DFT results

Calculations on Ni2CuC2 in R-3m with DFT (r2SCAN) yield a unit cell volume (hexagonal axes, 30 atoms) of 286.8 Å³ and a volume per atom of 9.560 Å³.
Calculations on the strontium iron chromium oxide SrFeCr2O8 in C2/m with r2SCAN+U yield a cell volume (Z = 2) of 350.4 Å³.